compound	space group	functional	highest polar longitudinal frequency [cm-1]
AgPtF₆	P-1	r²SCAN and HSE06	643